At the r2SCAN meta-GGA level, Mg2HgSe2S in Cmc2_1 shows a unit cell volume of 625.2 Å³ and a number of atoms in the cell of 24. At the rev-vdW-DF2 level, WMo2VS8 in Imm2 shows a cell volume of 422.9 Å³, a number of atoms in the cell of 24 and a volume per atom of 17.62 Å³. According to r2SCAN meta-GGA, CuPtO3 in Cmmm has a unit cell volume (Z = 4) of 215.6 Å³. At the DFT (PBEsol) level, HfPtSi in Pnma shows a unit-cell volume of 189.4 Å³ and a number of atoms in the cell of 12. At the PET-OMat-S+D3(BJ) (machine-learned potential) level, K2ThIBr5 in Cm shows a conventional cell volume (Z = 2) of 735.5 Å³. According to vdW-DF3-opt2, HfPtCuIn in F-43m has a cell volume (16 atoms) of 270.0 Å³. According to SCAN, TiSiO4 in F-43m has a cell volume V (24 atoms) of 494.0 Å³. According to SCAN, cubic GaAs has a unit-cell volume of 182.6 Å³ and a number of formula units Z of 4. At the r2SCAN meta-GGA level, HBO2 in Cc shows a unit cell volume (16 atoms) of 112.6 Å³. At the GFN1-xTB (tight binding) level, MoCoNi2Si5 in Imm2 shows a unit-cell volume (18 atoms) of 278.2 Å³ and a volume per atom of 15.45 Å³. At the r2SCAN meta-GGA level, TaGeAs in P4/nmm shows a volume of the unit cell of 101.6 Å³ and a number of atoms in the cell of 6. According to optPBE-vdW, Sc2Co3Ga in R-3m has a volume of the conventional unit cell (hexagonal axes) of 256.2 Å³ and a number of formula units Z of 3. According to DFT (PBEsol), ZrTi6PtSi8 in Pm has a unit-cell volume of 237.9 Å³ and a number of formula units Z of 1. At the r²SCAN+D4 level, antifluorite Be2B in Fm-3m shows a cell volume (12 atoms) of 94.68 Å³. According to DFT (PBE), TaSbSe5 in I4mm has a cell volume V (Z = 2) of 663.9 Å³. At the HSE06 hybrid DFT level, Hf2ZrO6 in P4_2/nmc shows a unit cell volume of 199.6 Å³, a number of atoms in the cell of 18 and a volume per atom of 11.09 Å³.